Computed values

BFN (No. 164) was studied in r²SCAN+U, where its logarithmic volume derivative of the magnetic moment equals 0.04 and its modulus of hydrostatic compression equals 143 GPa.
FeIr3 (No. 47) was studied in r²SCAN, where its logarithmic volume derivative of the magnetic moment equals 0.92 and its modulus of hydrostatic compression equals 303 GPa.